A (001)-oriented surface of monoclinic sodium hydrogen selenate in No. 14 (outermost layer Na, subsurface O) was studied in r2SCAN, where its outward displacement of the outermost Na atoms relative to the slab centre equals -0.26 Å.
Within r2SCAN, a (10-10)-oriented surface of AlTi4N3 MAX phase (outermost layer AlTi2N2, subsurface Ti4N2) is found to have an outward displacement of the outermost Al atoms relative to the slab centre of -0.17 Å, an outward displacement of the outermost Ti atoms relative to the slab centre of -0.15 Å and an outward displacement of the outermost N atoms relative to the slab centre of -0.19 Å.
Within r2SCAN, a (10-10)-oriented surface of trigonal CaAs2O6 in No. 162 (outermost layer 2 O, subsurface As) is found to have an outward displacement of the outermost O atoms relative to the slab centre of 0.32 Å.
Within r2SCAN, a (110)-oriented surface of orthorhombic Cu2MgSiSe4 in No. 31 (outermost layer MgSe, subsurface CuSe) is found to have an outward displacement of the outermost Se atoms relative to the slab centre of 0.09 Å and an outward displacement of the outermost Mg atoms relative to the slab centre of -0.98 Å.
A (100)-oriented surface of B19 VPt in No. 51 (outermost layer VPt, subsurface VPt) was studied in r2SCAN, where its outward displacement of the outermost V atoms relative to the slab centre equals -0.04 Å and its outward displacement of the outermost Pt atoms relative to the slab centre equals -0.02 Å.
Within r2SCAN, a (100)-oriented surface of cubic ZrMn4Al in No. 216 (outermost layer half a layer of Al, subsurface 2 Mn) is found to have an outward displacement of the outermost Al atoms relative to the slab centre of -0.27 Å.
A (001)-oriented surface of monoclinic Cs2CrH4F10 in No. 14 (outermost layer half a layer of F, subsurface H, half a layer of F and Cs) was studied in r2SCAN+U, where its outward displacement of the outermost F atoms relative to the slab centre equals 0.13 Å.
Within r2SCAN, a (111)-oriented surface of orthorhombic Mg6Pd in No. 63 (outermost layer Mg, subsurface Mg and Mg) is found to have an outward displacement of the outermost Mg atoms relative to the slab centre of -0.17 Å.
Within r2SCAN, a (001)-oriented surface of orthorhombic MnSnSb2O8 in No. 65 (outermost layer half a layer of MnO2, subsurface SbO2) is found to have an outward displacement of the outermost Mn atoms relative to the slab centre of 0.03 Å and an outward displacement of the outermost O atoms relative to the slab centre of 0.05 Å.
Within r2SCAN+rVV10, a (001)-oriented surface of monoclinic SbS2 in No. 12 (outermost layer Sb, subsurface S) is found to have an outward displacement of the outermost Sb atoms relative to the slab centre of -0.03 Å.
A (101)-oriented surface of orthorhombic LaPd2Ge in No. 62 (outermost layer La, subsurface La and Ge) was studied in r2SCAN, where its outward displacement of the outermost La atoms relative to the slab centre equals -0.12 Å.
Within r2SCAN, the (211) surface of ScFeB4 in Pbam (ending in ScFeB4 over ScFeB4) is found to have an outward displacement of the outermost Sc atoms relative to the slab centre of -0.05 Å and an outward displacement of the outermost Fe atoms relative to the slab centre of -0.18 Å.
A (100)-oriented surface of cubic TmNi4Cd in No. 216 (outermost layer half a layer of Tm, subsurface 2 Ni) was studied in r2SCAN, where its outward displacement of the outermost Tm atoms relative to the slab centre equals -0.26 Å.
Within r2SCAN+rVV10, a (010)-oriented surface of orthorhombic Ca2MgSb2 in No. 36 (outermost layer Ca, subsurface Sb) is found to have an outward displacement of the outermost Ca atoms relative to the slab centre of -0.29 Å.
Within r2SCAN, a (011)-oriented surface of orthorhombic Y2SiO4S in No. 57 (outermost layer O, subsurface S) is found to have an outward displacement of the outermost O atoms relative to the slab centre of 0.02 Å.
A (010)-oriented surface of triclinic ordered Ga1.75Al0.25O3 in No. 2 (outermost layer O, subsurface Ga, O, Ga, 2 O, Ga, O, Ga, O, O and Al) was studied in r2SCAN, where its outward displacement of the outermost O atoms relative to the slab centre equals 0.14 Å.
Within r2SCAN+rVV10, the (011) surface of BaMg2Se3 in Immm (ending in half a plane of Ba over Se) is found to have an outward displacement of the outermost Ba atoms relative to the slab centre of -0.53 Å.
Within r2SCAN, a (01-12)-oriented surface of rhombohedral GaAl(BO3)2 in No. 148 (outermost layer half a layer of O, subsurface half a layer of B2O2, half a layer of O and GaAl) is found to have an outward displacement of the outermost O atoms relative to the slab centre of -1.82 Å.
A (001)-oriented surface of tetragonal CeRu2P2 in No. 139 (outermost layer half a layer of Ce, subsurface P) was studied in r2SCAN, where its outward displacement of the outermost Ce atoms relative to the slab centre equals -0.21 Å.
The (100) surface of Ca2Cu in Pnma (ending in half a plane of Ca over half a plane of Ca and Cu) was studied in r2SCAN+rVV10, where its outward displacement of the outermost Ca atoms relative to the slab centre equals -0.19 Å.
The (10-10) surface of YNiP in P63/mmc (ending in half a plane of Y over NiP) was studied in r2SCAN, where its outward displacement of the outermost Y atoms relative to the slab centre equals -0.28 Å.
Within r2SCAN, a (010)-oriented surface of orthorhombic AgAu3Zn2 in No. 65 (outermost layer Au, subsurface Zn) is found to have an outward displacement of the outermost Au atoms relative to the slab centre of -0.05 Å.
A (331)-oriented surface of fluorite plutonium dioxide (outermost layer O, subsurface Pu) was studied in r2SCAN, where its outward displacement of the outermost O atoms relative to the slab centre equals -0.08 Å.
Within r2SCAN, the (110) surface of La3Ga in Pm-3m (ending in half a plane of La over LaGa) is found to have an outward displacement of the outermost La atoms relative to the slab centre of -0.34 Å.